Computed values

When C6H6N2OS2 (P21) is calculated with r2SCAN+rVV10, the ratio of bulk to shear moduli (K/G) is 2.75, the speed of sound (longitudinal) is 3.48 km/s, the transverse sound velocity is 1.72 km/s, the average sound velocity is 1.93 km/s, the Debye temperature (ΘD) is 258 K and the amorphous limit of the lattice thermal conductivity is 0.77 W/m-K. When V4Mo3Mn (P4/mmm) is calculated with r²SCAN (remark: metallic, and in good metals electrons carry most of the heat), the ratio of bulk to shear moduli (K/G) is 2.29, the speed of sound (longitudinal) is 5.91 km/s, the transverse sound velocity is 3.11 km/s, the average sound velocity is 3.47 km/s, the Debye temperature (ΘD) is 428 K and the amorphous limit of the lattice thermal conductivity is 1.2 W/m-K. We ran r2SCAN+rVV10 on KYGeCl6 (P-31c) and found that its ratio of bulk to shear moduli (K/G) is 2.85, its speed of sound (longitudinal) is 3.29 km/s, its transverse sound velocity is 1.61 km/s, its average sound velocity is 1.81 km/s, its Debye temperature (ΘD) is 174 K and its amorphous limit of the lattice thermal conductivity is 0.38 W/m-K. When Ni2PtGe (P4/mmm) is calculated with r²SCAN (remark: metallic, and in good metals electrons carry most of the heat), the ratio of bulk to shear moduli (K/G) is 2.54, the speed of sound (longitudinal) is 5.11 km/s, the transverse sound velocity is 2.60 km/s, the average sound velocity is 2.91 km/s, the Debye temperature (ΘD) is 374 K and the amorphous limit of the lattice thermal conductivity is 1.1 W/m-K. We ran r²SCAN on ordered LaCu2Ga1.5Al0.5 (P-4m2) (remark: metallic, and in good metals electrons carry most of the heat) and found that its ratio of bulk to shear moduli (K/G) is 2.33, its speed of sound (longitudinal) is 4.58 km/s, its transverse sound velocity is 2.39 km/s, its average sound velocity is 2.68 km/s, its Debye temperature (ΘD) is 302 K and its amorphous limit of the lattice thermal conductivity is 0.75 W/m-K. When CaFe2O4-type strontium scandate is calculated with r²SCAN, the ratio of bulk to shear moduli (K/G) is 1.72, the speed of sound (longitudinal) is 7.74 km/s, the transverse sound velocity is 4.43 km/s, the average sound velocity is 4.92 km/s, the Debye temperature (ΘD) is 632 K and the amorphous limit of the lattice thermal conductivity is 1.7 W/m-K. We ran r2SCAN+rVV10 on Ga2TaNb2S6 (R32) (remark: metallic, and in good metals electrons carry most of the heat) and found that its ratio of bulk to shear moduli (K/G) is 1.35, its speed of sound (longitudinal) is 3.90 km/s, its transverse sound velocity is 2.38 km/s, its average sound velocity is 2.63 km/s, its Debye temperature (ΘD) is 286 K and its amorphous limit of the lattice thermal conductivity is 0.64 W/m-K. We ran r²SCAN on Y3RhIrPtZn3 (P-6) (remark: metallic, and in good metals electrons carry most of the heat) and found that its ratio of bulk to shear moduli (K/G) is 3.25, its speed of sound (longitudinal) is 4.16 km/s, its transverse sound velocity is 1.94 km/s, its average sound velocity is 2.19 km/s, its Debye temperature (ΘD) is 244 K and its amorphous limit of the lattice thermal conductivity is 0.63 W/m-K. We ran r²SCAN on La5Ni4 (C2/m) (remark: metallic, and in good metals electrons carry most of the heat) and found that its ratio of bulk to shear moduli (K/G) is 2.89, its speed of sound (longitudinal) is 2.92 km/s, its transverse sound velocity is 1.42 km/s, its average sound velocity is 1.59 km/s, its Debye temperature (ΘD) is 163 K and its amorphous limit of the lattice thermal conductivity is 0.38 W/m-K. When AlSiS3 (P-31m) is calculated with r2SCAN+rVV10, the ratio of bulk to shear moduli (K/G) is 1.78, the speed of sound (longitudinal) is 5.30 km/s, the transverse sound velocity is 3.00 km/s, the average sound velocity is 3.34 km/s, the Debye temperature (ΘD) is 369 K and the amorphous limit of the lattice thermal conductivity is 0.87 W/m-K. When MoFe4Rh (F-43m) is calculated with r²SCAN (remark: metallic, and in good metals electrons carry most of the heat), the ratio of bulk to shear moduli (K/G) is 2.47, the speed of sound (longitudinal) is 5.65 km/s, the transverse sound velocity is 2.90 km/s, the average sound velocity is 3.24 km/s, the Debye temperature (ΘD) is 415 K and the amorphous limit of the lattice thermal conductivity is 1.2 W/m-K. We ran r²SCAN on Li3NdSb2 (P-3m1) and found that its ratio of bulk to shear moduli (K/G) is 1.29, its speed of sound (longitudinal) is 4.26 km/s, its transverse sound velocity is 2.63 km/s, its average sound velocity is 2.90 km/s, its Debye temperature (ΘD) is 306 K and its amorphous limit of the lattice thermal conductivity is 0.67 W/m-K.